Calculated properties

NbPd9Au2 (I4/mmm, #139) / PBEsol / unit-cell volume (Z = 4) 723.8 Å³